{"formula": "BaGeTeO₆", "sg": "P312, #149", "case": "gap: G0W0", "xc": "the Bethe-Salpeter equation (on r2SCAN's bands, from G0W0's gap)", "theoretical lowest dipole-allowed excitonic transition energy (using the G_0W_0 gap) [eV]": 5.67}